Hf$_{4}$C$_{3}$S in R-3m by r2SCAN → states at Fermi level with spin-orbit coupling 0.23 per eV per atom, cohesive energy with spin-orbit coupling 7.47 eV/atom
BiCrTeO$_{6}$ in P-31c by r2SCAN+U → Curie Weiss temperature -33 K
HgMnF6 in R-3 by r2SCAN+U shifted to the HSE06 gap → refractive index at 589 nm (across c) 1.77, refractive index at 589 nm (along c) 1.79
CaRhIn in P-62m by r2SCAN → states at the Fermi level per eV per atom of its element (Ca 3d) 0.20, states at the Fermi level per eV per atom of its element (Rh 4d) 0.45, states at the Fermi level per eV per atom of its element (In 5s) 0.076, states at the Fermi level per eV per atom of its element (In 5p) 0.46
CaMnSiO4 in Cmcm by r2SCAN+U → energy above hull 44 meV/atom, density 3.58 g/cm³ [observed: CaMnSiO4 (glaucochroite (olivine), Pnma): density = 3.407 g/cm³ (measured directly, natural mineral)]
SiTe$_{2}$ in P2$_{1}$/c by r2SCAN → calculated least direct gap 1.22 eV
(001)-oriented Fe$_{3}$Co$_{4}$Ga surface in P4/mmm, FeGa termination above 2 Co by r2SCAN → work function 4.08 eV
Ca2GeSiN4 in I-4, interstitial H, in the growth that favours it most by r2SCAN with HSE06 band edges → formation energy with Fermi level in mid gap 1.71 eV